Simulation summary

[r²SCAN] Nb2Rh3Zn [P4/mmm]: mean Bader basin volume (Nb) = 13.3 Å³, mean Bader basin volume (Rh) = 17.3 Å³, mean Bader basin volume (Zn) = 10.8 Å³
[r²SCAN] Hf2MoAl [Fm-3m]: mean Bader basin volume (Hf) = 15.7 Å³, mean Bader basin volume (Mo) = 24.2 Å³, mean Bader basin volume (Al) = 18.5 Å³
[r²SCAN] YZr2Ga2 [P4/mbm]: mean Bader basin volume (Y) = 17.5 Å³, mean Bader basin volume (Zr) = 19.8 Å³, mean Bader basin volume (Ga) = 24.9 Å³
[r²SCAN] MgTa2Ru3 [P4/mmm]: mean Bader basin volume (Mg) = 5.3 Å³, mean Bader basin volume (Ta) = 13.0 Å³, mean Bader basin volume (Ru) = 20.8 Å³
[r²SCAN] Na4Pd3O8 [R-3m]: mean Bader basin volume (Na) = 8.6 Å³, mean Bader basin volume (Pd) = 11.5 Å³, mean Bader basin volume (O) = 14.4 Å³
[r²SCAN] TiNbPd6 [P4/mmm]: mean Bader basin volume (Ti) = 9.8 Å³, mean Bader basin volume (Nb) = 12.9 Å³, mean Bader basin volume (Pd) = 16.3 Å³
[r²SCAN] Mg5Pd2Ag [Pbam]: mean Bader basin volume (Mg) = 6.6 Å³, mean Bader basin volume (Pd) = 36.8 Å³, mean Bader basin volume (Ag) = 34.1 Å³
[r²SCAN] Li2AgF6 [P42/mnm]: mean Bader basin volume (Li) = 2.9 Å³, mean Bader basin volume (Ag) = 11.0 Å³, mean Bader basin volume (F) = 14.0 Å³